Simulation summary

trigonal Cl6InNaZn (space group P-31c)
functional: r2SCAN
r2SCAN gap without the coupling: 4.30 eV

monoclinic O15P5Sb (space group P21/m)
functional: r2SCAN
r2SCAN gap without the coupling: 1.61 eV

tetragonal AgCs5O2Te (space group P4/mmm)
functional: r2SCAN
r2SCAN gap without the coupling: 1.46 eV

orthorhombic AuHgNaS2 (space group Pccm)
functional: r2SCAN
r2SCAN gap without the coupling: 1.92 eV

monoclinic BrCl2Cu2Tl (space group P21/m)
functional: r2SCAN
r2SCAN gap without the coupling: 2.10 eV

orthorhombic InLaO4Sr (space group Pca21)
functional: r2SCAN
r2SCAN gap without the coupling: 3.49 eV

rhombohedral Br8Ca3Mg (space group R-3m)
functional: r2SCAN
r2SCAN gap without the coupling: 4.60 eV

orthorhombic Cl4ORb2Se (space group Cmcm)
functional: r2SCAN
r2SCAN gap without the coupling: 3.30 eV

orthorhombic AgCsHgS2 (space group Cmme)
functional: r2SCAN
r2SCAN gap without the coupling: 1.72 eV

monoclinic F2Mg5O8Si2 (space group P21/c)
functional: r2SCAN
r2SCAN gap without the coupling: 5.97 eV

monoclinic CCsN6O2 (space group P21/c)
functional: r2SCAN
r2SCAN gap without the coupling: 3.46 eV

AgTaO3 (space group R3c)
functional: r2SCAN
r2SCAN gap without the coupling: 2.34 eV

rhombohedral BiO6Ra2Ta (space group R-3)
functional: r2SCAN
r2SCAN gap without the coupling: 3.10 eV

orthorhombic CaN4Ta2 (space group Cmcm)
functional: r2SCAN
r2SCAN gap without the coupling: 0.64 eV

tetragonal GeP4Sr4 (space group P42/nmc)
functional: r2SCAN
r2SCAN gap without the coupling: 0.59 eV

monoclinic AgF6PSe3 (space group C2/m)
functional: r2SCAN
r2SCAN gap without the coupling: 2.02 eV